When Si→S substitution at the TiSi(101)/Si(001) junction interface (1.69·10¹⁴ at./cm²) is calculated with DFT (r2SCAN) (remark: a nearly equal site gives another shift; a lone dopant may differ; an idealized interface; this method failed its lab check), the energy relative to the main interface site (in place of Si, in the interior of TiSi) is 0.38 eV. We ran hybrid DFT (HSE06) on the Si0.75Ge0.25/Si(110) heterojunction with Sb on an interfacial Ge or Si site (1.19·10¹⁴ at./cm²) (remark: the alloy is an ordered stand-in) and found that its energy relative to the main interface site (in place of Si, in the interior of Si) is 0.01 eV, its energy relative to the main interface site (in place of Si, in the first atomic layer of Si) is 0.01 eV, its energy relative to the main interface site (in place of Ge, in the first atomic layer of Si0.75Ge0.25) is 0.00 eV and its energy relative to the main interface site (in place of Ge, in the interior of Si0.75Ge0.25) is 0.00 eV. When substitutional Bi on the Ge site at the GaAs/Ge(001) interface (1.55·10¹⁴ at./cm²) is calculated with DFT (r2SCAN), the energy relative to the main interface site (in place of Ge, in the interior of Ge) is 0.12 eV, the energy relative to the main interface site (in place of Ge, in the seventh atomic layer of Ge) is 0.11 eV, the energy relative to the main interface site (in place of Ge, in the third atomic layer of Ge) is 0.07 eV, the energy relative to the main interface site (in place of Ge, in the second atomic layer of Ge) is 0.09 eV and the energy relative to the main interface site (in place of Ge, in the first atomic layer of Ge) is 0.00 eV. We ran hybrid DFT (HSE06) on Se substituting for P at the Au(001)/InP(001) interface (1.43·10¹⁴ at./cm²) (remark: a lone dopant may differ; an idealized interface; the same calculation in r2SCAN failed its lab check on Si and Ge) and found that its energy relative to the main interface site (in place of P, in the interior of InP) is 0.84 eV, its energy relative to the main interface site (in place of P, in the fourth atomic layer of InP) is 0.29 eV and its energy relative to the main interface site (in place of P, in the second atomic layer of InP) is 0.00 eV. We ran DFT (r2SCAN) on Si→C substitution at the TiSi(111)/Si(001) junction interface (1.12·10¹⁴ at./cm²) (remark: another sort of site lies lower; an idealized interface; this method failed its lab check) and found that its energy relative to the main interface site (in place of Si, in the interior of Si) is 1.08 eV, its energy relative to the main interface site (in place of Si, in the seventh atomic layer of Si) is 0.98 eV, its energy relative to the main interface site (in place of Si, in the third atomic layer of Si) is 0.28 eV, its energy relative to the main interface site (in place of Si, in the second atomic layer of Si) is 0.07 eV, its energy relative to the main interface site (in place of Si, in the first atomic layer of Si) is 0.99 eV and its energy relative to the main interface site (in place of Si, in the first atomic layer of TiSi) is 0.00 eV. We ran hybrid DFT (HSE06) on As_Si substitutional impurity at the interface between TiC(111) and 4H-SiC(0001) (3.05·10¹⁴ at./cm²) (remark: a lone dopant may differ; an idealized interface; the same calculation in r2SCAN failed its lab check on Si and Ge) and found that its energy relative to the main interface site (in place of Si, in the interior of 4H-SiC) is 2.10 eV, its energy relative to the main interface site (in place of Si, in the third atomic layer of 4H-SiC) is 1.29 eV and its energy relative to the main interface site (in place of Si, in the first atomic layer of 4H-SiC) is 0.00 eV. We ran hybrid DFT (HSE06) on substitutional Pd on the Co site at the CoSi2(001)/Si(001) interface (7-fold model) (1.69·10¹⁴ at./cm²) (remark: the contact is strongly strained; an idealized interface; the same calculation in r2SCAN failed its lab check) and found that its energy relative to the main interface site (in place of Co, in the first atomic layer of CoSi2) is 0.00 eV and its energy relative to the main interface site (in place of Co, in the interior of CoSi2) is 0.70 eV. When O_C substitutional impurity at the interface between TiC(111) and 4H-SiC(0001) (3.05·10¹⁴ at./cm²) is calculated with DFT (r2SCAN) (remark: a lone dopant may differ; an idealized interface; this method failed its lab check on Si and Ge), the energy relative to the main interface site (in place of C, in the interior of 4H-SiC) is 3.63 eV, the energy relative to the main interface site (in place of C, in the sixth atomic layer of 4H-SiC) is 3.62 eV, the energy relative to the main interface site (in place of C, in the fourth atomic layer of 4H-SiC) is 3.80 eV, the energy relative to the main interface site (in place of C, in the second atomic layer of 4H-SiC) is 2.05 eV, the energy relative to the main interface site (in place of C, in the second atomic layer of TiC) is 0.00 eV and the energy relative to the main interface site (in place of C, in the interior of TiC) is -0.60 eV. When interstitial Cu at the In0.5Ga0.5P/GaAs(001) interface (1.56·10¹⁴ at./cm²) is calculated with DFT (r2SCAN), the energy relative to the main interface site (as an interstitial, in the interior of GaAs) is 0.22 eV, the energy relative to the main interface site (as an interstitial, in the interface) is 0.00 eV and the energy relative to the main interface site (as an interstitial, in the interior of In0.5Ga0.5P) is -0.02 eV. When Si→Bi substitution at the PtSi(110)/Si(111) junction interface (1.3·10¹⁴ at./cm²) is calculated with hybrid DFT (HSE06) (remark: an idealized interface; the same calculation in r2SCAN failed its lab check), the energy relative to the main interface site (in place of Si, in the interior of Si) is 1.50 eV, the energy relative to the main interface site (in place of Si, in the third atomic layer of Si) is 1.09 eV, the energy relative to the main interface site (in place of Si, in the first atomic layer of PtSi) is 0.00 eV and the energy relative to the main interface site (in place of Si, in the interior of PtSi) is 2.07 eV. We ran DFT (r2SCAN) on Sc in place of Ni at the interface of NiSi2(001) on Si(001) (1.69×10¹⁴ per cm²) (remark: another sort of site lies lower; a lone dopant may differ; an idealized interface; this method failed its lab check) and found that its energy relative to the main interface site (as an interstitial, in the interior of Si) is 1.79 eV, its energy relative to the main interface site (in place of Ni, in the interface) is 0.00 eV, its energy relative to the main interface site (as an interstitial, in the interface) is -0.86 eV, its energy relative to the main interface site (in place of Ni, in the first atomic layer of NiSi2) is 1.04 eV, its energy relative to the main interface site (in place of Si, in the second atomic layer of NiSi2) is -0.79 eV and its energy relative to the main interface site (in place of Ni, in the interior of NiSi2) is 2.18 eV.